Simulation summary

Within r²SCAN, Li3Gd(BO3)2 in No. 14 is found to have an isochoric heat capacity (50 K) of 20 J/(mol K), an isochoric heat capacity (100 K) of 67 J/(mol K), an isochoric heat capacity (200 K) of 145 J/(mol K), an isochoric heat capacity (298 K) of 192 J/(mol K), an isochoric heat capacity (600 K) of 257 J/(mol K) and an isochoric heat capacity (1000 K) of 282 J/(mol K). Within PBEsol+DMFT, Rh3CuAl2 in No. 123 is found to have an electronic heat capacity coefficient γ of 7.476 mJ/(mol K²). Within r²SCAN, CaLaRu2Sn2 in No. 99 is found to have an energy above hull of 47 meV/atom, a cohesive energy of 4.72 eV/atom, a states at Fermi level of 0.59 per eV per atom, an unenhanced Sommerfeld coefficient of 8.34 mJ/(mol K²), a density of 6.98 g/cm³ and a formation energy with spin-orbit coupling of -0.531 eV/atom. Within r²SCAN, ordered ZrSb0.5As0.5 in No. 160 is found to have an energy above hull of 47 meV/atom, a cohesive energy of 5.29 eV/atom, a states at Fermi level of 0.10 per eV per atom, an unenhanced Sommerfeld coefficient of 0.50 mJ/(mol K²), a density of 7.03 g/cm³ and a formation energy with spin-orbit coupling of -1.092 eV/atom. Within r²SCAN, Hf2Cr4Si5 in No. 72 is found to have an energy above hull of 0.0 meV/atom, a cohesive energy of 5.02 eV/atom, a states at Fermi level of 0.46 per eV per atom, an unenhanced Sommerfeld coefficient of 11.8 mJ/(mol K²), a density of 7.77 g/cm³ and a formation energy with spin-orbit coupling of -0.473 eV/atom. VSe2 in R3m (at 0.5 GPa) was studied in PBEsol+DMFT, where its electronic heat capacity coefficient γ equals 14.268 mJ/(mol K²). Na4Np3VS8 in No. 166 was studied in r²SCAN, where its energy above hull equals 20 meV/atom, its cohesive energy equals 4.62 eV/atom, its states at Fermi level equals 0.17 per eV per atom, its unenhanced Sommerfeld coefficient equals 6.6 mJ/(mol K²), its density equals 5.13 g/cm³ and its formation energy with spin-orbit coupling equals -1.742 eV/atom. Pb2Hg4O(NO3)6 in No. 227 was studied in r²SCAN, where its isochoric heat capacity (50 K) equals 232 J/(mol K), its isochoric heat capacity (100 K) equals 363 J/(mol K), its isochoric heat capacity (200 K) equals 453 J/(mol K), its isochoric heat capacity (298 K) equals 521 J/(mol K), its isochoric heat capacity (600 K) equals 657 J/(mol K) and its isochoric heat capacity (1000 K) equals 722 J/(mol K). Within r²SCAN, Sr4AuGa3 in No. 25 is found to have an energy above hull of 46 meV/atom, a cohesive energy of 2.93 eV/atom, a states at Fermi level of 0.79 per eV per atom, an unenhanced Sommerfeld coefficient of 14.88 mJ/(mol K²), a density of 5.10 g/cm³ and a formation energy with spin-orbit coupling of -0.542 eV/atom. Within r2SCAN+rVV10, MgSb2S4 in No. 12 is found to have a vibrational entropy (50 K) of 26.6 J/(mol K), a vibrational entropy (100 K) of 74.9 J/(mol K), a vibrational entropy (200 K) of 160.3 J/(mol K), a vibrational entropy (298 K) of 221.9 J/(mol K), a vibrational entropy (600 K) of 338.1 J/(mol K) and a vibrational entropy (1000 K) of 426.3 J/(mol K). Within PBEsol+DMFT, ZrV3S5Te3 in No. 156 is found to have an electronic heat capacity coefficient γ of 65.17 mJ/(mol K²). BaSr2Zn6 in No. 191 was studied in r²SCAN, where its energy above hull equals 13 meV/atom, its cohesive energy equals 1.83 eV/atom, its states at Fermi level equals 0.74 per eV per atom, its unenhanced Sommerfeld coefficient equals 15.66 mJ/(mol K²) and its density equals 4.97 g/cm³. Within r²SCAN, SrYB12 in No. 123 is found to have an energy above hull of 0.0 meV/atom, a cohesive energy of 6.23 eV/atom, a states at Fermi level of 0.07 per eV per atom, an unenhanced Sommerfeld coefficient of 2.2 mJ/(mol K²) and a density of 3.60 g/cm³. Ti2Pt9Zn in No. 123 was studied in r²SCAN, where its energy above hull equals 0.0 meV/atom, its cohesive energy equals 5.95 eV/atom, its states at Fermi level equals 0.54 per eV per atom, its unenhanced Sommerfeld coefficient equals 15.4 mJ/(mol K²), its density equals 17.76 g/cm³ and its formation energy with spin-orbit coupling equals -0.763 eV/atom. 53.8Al2O3-36.9MgO-9.2HfO2 glass (mol%) was studied in r2SCAN+rVV10 (remark: a learned potential made the glass), where its vibrational entropy at 300 K equals 1.72 k_B per atom and its zero-point energy equals 85.8 meV/atom. Within r²SCAN, Y3AuGa3 in No. 12 is found to have an energy above hull of 14 meV/atom, a cohesive energy of 4.29 eV/atom, a states at Fermi level of 0.39 per eV per atom, an unenhanced Sommerfeld coefficient of 6.44 mJ/(mol K²), a density of 7.10 g/cm³ and a formation energy with spin-orbit coupling of -0.830 eV/atom. Within r²SCAN, Ca2Mg6Sn3 in No. 189 is found to have an energy above hull of 108 meV/atom, a cohesive energy of 2.52 eV/atom, a states at Fermi level of 0.27 per eV per atom, an unenhanced Sommerfeld coefficient of 7.2 mJ/(mol K²), a density of 3.26 g/cm³ and a formation energy with spin-orbit coupling of -0.318 eV/atom. Within r²SCAN, Sc6InSn in P4/mmm is found to have an energy above hull of 14 meV/atom, a cohesive energy of 4.16 eV/atom, a states at Fermi level of 0.70 per eV per atom, an unenhanced Sommerfeld coefficient of 13.12 mJ/(mol K²), a density of 4.53 g/cm³ and a formation energy with spin-orbit coupling of -0.433 eV/atom. BaMnPF in No. 129 was studied in r²SCAN, where its isochoric heat capacity (50 K) equals 24.4 J/(mol K), its isochoric heat capacity (100 K) equals 57.2 J/(mol K), its isochoric heat capacity (200 K) equals 84.4 J/(mol K), its isochoric heat capacity (298 K) equals 92.4 J/(mol K), its isochoric heat capacity (600 K) equals 98.0 J/(mol K) and its isochoric heat capacity (1000 K) equals 99.2 J/(mol K). Zr5Ru3 in No. 123 was studied in r²SCAN, where its energy above hull equals 22 meV/atom, its cohesive energy equals 6.44 eV/atom, its states at Fermi level equals 0.65 per eV per atom, its unenhanced Sommerfeld coefficient equals 12.24 mJ/(mol K²) and its density equals 8.48 g/cm³. Fe2As3Se in Pm was studied in r²SCAN, where its energy above hull equals 31 meV/atom, its cohesive energy equals 3.59 eV/atom, its states at Fermi level equals 0.20 per eV per atom, its unenhanced Sommerfeld coefficient equals 2.76 mJ/(mol K²) and its density equals 7.31 g/cm³. Within r²SCAN, AgCuAl2S4 in I-42m is found to have a vibrational entropy (50 K) of 29.6 J/(mol K), a vibrational entropy (100 K) of 77.6 J/(mol K), a vibrational entropy (200 K) of 164.0 J/(mol K), a vibrational entropy (298 K) of 229.6 J/(mol K), a vibrational entropy (600 K) of 359.2 J/(mol K) and a vibrational entropy (1000 K) of 458.4 J/(mol K). Experimentally, Sc (hcp, P63/mmc) has a cohesive energy of 3.9 eV per atom. Experimentally, Sc (hexagonal, P63/mmc) has a density of 2.989 g/cm³. Experimentally, Sc (α, hcp, P63/mmc) has a Sommerfeld coefficient of 10.334 mJ/(mol K²). Sc in P63/mmc was studied in r²SCAN, where its energy above hull equals 34 meV/atom, its cohesive energy equals 3.99 eV/atom, its states at Fermi level equals 1.06 per eV per atom, its unenhanced Sommerfeld coefficient equals 2.50 mJ/(mol K²) and its density equals 2.98 g/cm³. ZrZn4 in No. 225 was studied in r²SCAN, where its energy above hull equals 0.0 meV/atom, its cohesive energy equals 2.60 eV/atom, its states at Fermi level equals 0.23 per eV per atom, its unenhanced Sommerfeld coefficient equals 2.75 mJ/(mol K²) and its density equals 7.54 g/cm³.